{"formula": "Fe2Co2PdPtMn2", "sg": "R3m", "xc": "GGA-PBE", "volume of the unit cell (hexagonal axes) [Å³]": 321.4, "number of atoms in the cell": 24}
{"formula": "Cu5AgPt2", "sg": "P4/mmm, #123", "xc": "PET-OMat-S (machine-learned potential)", "volume of the unit cell [Å³]": 108.4, "number of atoms in the cell": 8}
{"formula": "Cs3RbK2Bi2", "sg": "P3m1", "xc": "PET-MAD-S 1.6 (machine-learned potential)", "volume of the unit cell (8 atoms) [Å³]": 422.7}
{"formula": "BiCrO3 (bismuth chromite)", "sg": "R3c, #161", "xc": "r²SCAN+U", "volume of the unit cell (hexagonal axes) [Å³]": 358.8, "number of atoms in the cell": 30}
{"formula": "Lu2Ba3O6", "sg": "I4/mmm, #139", "xc": "DFT-LDA", "volume of the unit cell [Å³]": 376.2, "number of atoms in the cell": 22}
{"formula": "W3MoS8", "sg": "P-6m2", "xc": "rev-vdW-DF2", "volume of the unit cell [Å³]": 214.8, "number of atoms in the cell": 12}
{"formula": "PdVAsO", "sg": "P4/nmm, #129", "xc": "r²SCAN", "volume of the unit cell (Z = 2) [Å³]": 120.0}
{"formula": "BiCu2In", "sg": "Pmmn, #59", "xc": "r²SCAN", "volume of the unit cell (8 atoms) [Å³]": 158.5}
{"formula": "Ag13Rb4", "sg": "R-3m, #166", "xc": "r²SCAN+rVV10", "volume of the unit cell (hexagonal axes) [Å³]": 1264, "number of formula units Z": 3}
{"formula": "Ba2CN2Cl2", "sg": "C2/m, #12", "xc": "r²SCAN+rVV10", "volume of the unit cell (14 atoms) [Å³]": 342.0}
{"formula": "RbLi2Bi", "sg": "R3m", "xc": "GGA-PBEsol", "volume of the unit cell (hexagonal axes) [Å³]": 399.2, "number of formula units Z": 3}
{"formula": "Sn3O4 (tritin tetroxide)", "sg": "P42/mbc, #135", "xc": "r²SCAN", "volume of the unit cell (28 atoms) [Å³]": 468.7}
{"formula": "NbPSe", "sg": "Immm, #71", "xc": "r²SCAN", "volume of the unit cell [Å³]": 211.2, "number of formula units Z": 4, "volume per atom [Å³]": 17.60}
{"formula": "ZrSiO4", "sg": "C2/c", "xc": "r²SCAN", "volume of the unit cell (24 atoms) [Å³]": 236.8, "volume per atom [Å³]": 9.865}
{"formula": "Ni4PtFeMn4", "sg": "P4/m, #83", "xc": "PET-OMat-S (machine-learned potential)", "volume of the unit cell [Å³]": 127.4, "number of formula units Z": 1}
{"formula": "NiRh2Ru7", "sg": "P3m1, #156", "xc": "HSE", "volume of the unit cell [Å³]": 130.5, "number of formula units Z": 1}
{"formula": "KGeI3 (potassium germanium iodide)", "sg": "Pm-3m, #221", "xc": "GGA-PBEsol", "volume of the unit cell [Å³]": 196.4, "number of atoms in the cell": 5}
{"formula": "Cs2LiYSb2", "sg": "Ibam", "xc": "r²SCAN", "volume of the unit cell (24 atoms) [Å³]": 963.1}
{"formula": "Cs2MoI5Br", "sg": "I4mm", "xc": "r²SCAN+U+rVV10", "volume of the unit cell [Å³]": 722.5, "number of atoms in the cell": 18, "volume per atom [Å³]": 40.14}
{"formula": "Ti2Pt3S3Se7", "sg": "P3m1", "xc": "rev-vdW-DF2", "volume of the unit cell (Z = 1) [Å³]": 309.8}
{"formula": "MoTi2HfN2", "sg": "C2, #5", "xc": "GGA-PBEsol", "volume of the unit cell (Z = 2) [Å³]": 154.2, "volume per atom [Å³]": 12.85}
{"formula": "Fr5HF4", "sg": "I4/m", "xc": "GGA-PBEsol", "volume of the unit cell [Å³]": 578.0, "number of atoms in the cell": 20}
{"formula": "NaRb2CsF4", "sg": "Imm2, #44", "xc": "r²SCAN+D3(BJ)", "volume of the unit cell [Å³]": 338.7, "number of formula units Z": 2}
{"formula": "ε-ditungsten carbide", "xc": "HSE12s", "volume of the unit cell [Å³]": 110.3, "number of atoms in the cell": 9, "volume per atom [Å³]": 12.26}